Simulation summary

Mn₃ZnC (space group Pm-3m), -2.4% (110) biaxial strain by BLYP -> density of states within about 0.2 eV of the Fermi level 0.619 states/eV per atom, spin polarisation near the Fermi level -49.14 %, largest spin moment on one atom 2.470 μB; vs measured: unstrained Mn3ZnC (cubic, Pm-3m): ordered moment 1.6 μB (for Mn, ferromagnetic cubic phase, between 233 K and 380 K)
MoCuPt (space group I4mm) by PBEsol -> density of states within about 0.2 eV of the Fermi level 0.502 states/eV per atom, mean Fermi velocity 4.956 10⁵ m/s, shear modulus (Hill average) 116.6 GPa, Young's modulus (Hill average) 302.2 GPa, elastic constant C11 441.5 GPa, elastic constant C12 131.0 GPa
FePdAs (space group P4/nmm), fixed FePdP cell by PBEsol -> density of states within about 0.2 eV of the Fermi level 0.999 states/eV per atom, spin polarisation near the Fermi level -75.96 %, largest spin moment on one atom 0.886 μB
Ge4SiC (space group P3m1), -3% biaxial strain in the (0001) plane, other dimensions held by HSE06 -> density of states within about 0.2 eV of the Fermi level 0.112 states/eV per atom
Ti₂CrIr₂NiAl₂ (space group P-4m2), fixed Ti₂CrIr₂NiGa₂ cell by BEEF-vdW -> density of states within about 0.2 eV of the Fermi level 0.552 states/eV per atom, spin polarisation near the Fermi level -30.74 %, largest spin moment on one atom 1.616 μB
BaMg₂AgGa(100) slab (space group I4mm), 9.3 Å thick by optB88-vdW -> density of states within about 0.2 eV of the Fermi level 0.779 states/eV per atom
MnPd₃Ni₄ (space group Immm), fixed MnPd₃Cu₄ cell by PBEsol -> density of states within about 0.2 eV of the Fermi level 1.233 states/eV per atom, spin polarisation near the Fermi level -69.71 %, largest spin moment on one atom 3.741 μB
YTiRuAg (space group P4mm), fixed YScRuAg cell by vdW-DF2 -> density of states within about 0.2 eV of the Fermi level 1.093 states/eV per atom, mean Fermi velocity 2.459 10⁵ m/s
TiAl8 (space group I4/mmm), (001) surface, 5.8 Å film by r2SCAN (remark: doubtful) -> density of states within about 0.2 eV of the Fermi level 0.516 states/eV per atom
Mn₃CoGa₄ (space group P4/mmm), +2% (110) biaxial strain by r2SCAN -> density of states within about 0.2 eV of the Fermi level 0.458 states/eV per atom, spin polarisation near the Fermi level -11.27 %, largest spin moment on one atom 3.037 μB
Fe₄CoPdNi₂(100) slab (space group I4mm), 5.4 Å thick by PBEsol -> density of states within about 0.2 eV of the Fermi level 1.038 states/eV per atom, spin polarisation near the Fermi level -62.51 %, largest spin moment on one atom 2.996 μB
HfZnGa₂ (space group P4/mmm), fixed TiZnGa₂ cell by r2SCAN -> density of states within about 0.2 eV of the Fermi level 0.209 states/eV per atom, mean Fermi velocity 10.03 10⁵ m/s, Drude plasma energy (mean over directions) 6.526 eV, Drude plasma energy (in the basal plane) 6.400 eV, Drude plasma energy (along c) 6.771 eV, resistivity times mean free path, ρλ (mean over directions) 13.36 10⁻¹⁶ Ω m²
CdScPdNi (space group F-43m) by HSE06 -> density of states within about 0.2 eV of the Fermi level 0.467 states/eV per atom, mean Fermi velocity 7.418 10⁵ m/s
L10 VPt by optB86b-vdW -> density of states within about 0.2 eV of the Fermi level 0.718 states/eV per atom, mean Fermi velocity 4.454 10⁵ m/s, Drude plasma energy (mean over directions) 5.615 eV, Drude plasma energy (in the basal plane) 5.740 eV, Drude plasma energy (along c) 5.357 eV, resistivity times mean free path, ρλ (mean over directions) 8.407 10⁻¹⁶ Ω m²
AgInTe₂ (space group P3m1) by LDA -> density of states within about 0.2 eV of the Fermi level 0.180 states/eV per atom, mean Fermi velocity 2.856 10⁵ m/s
SrAg2GaSn (space group Imm2), (010) surface, 4.5 Å film by BLYP -> density of states within about 0.2 eV of the Fermi level 0.546 states/eV per atom
InGa₃AsSb₃ (space group R3m) by r2SCAN+D3(BJ)+SOC -> density of states within about 0.2 eV of the Fermi level 0.031 states/eV per atom
Ti₂MoNi (space group P4/mmm) by HSE03+SOC -> density of states within about 0.2 eV of the Fermi level 0.697 states/eV per atom
gamma-FeSi₂, +1% biaxial (111) strain at constant perpendicular cell length by r2SCAN -> density of states within about 0.2 eV of the Fermi level 0.859 states/eV per atom, mean Fermi velocity 4.187 10⁵ m/s, energy relative to the unstrained cell 3.293 meV/atom, mean in-plane stress, positive in tension 3.971 GPa
Zr3NbC4 (space group Cmmm) by HSE06 -> density of states within about 0.2 eV of the Fermi level 0.169 states/eV per atom
BaZrIr (space group P4/nmm) by r2SCAN -> density of states within about 0.2 eV of the Fermi level 0.918 states/eV per atom
Ga₂SbSe₄ (space group I4/m) by SCAN -> density of states within about 0.2 eV of the Fermi level 0.639 states/eV per atom
ordered ZnSe₀.₅Te₀.₅ (space group R-3m) by PBEsol -> density of states within about 0.2 eV of the Fermi level 0.325 states/eV per atom
FePt₃ (space group I4/mmm) by HSEsol -> density of states within about 0.2 eV of the Fermi level 0.583 states/eV per atom, spin polarisation near the Fermi level -31.06 %, largest spin moment on one atom 3.698 μB; vs measured: FePt3 (Pm-3m): ordered moment 3.3 μB (for Fe)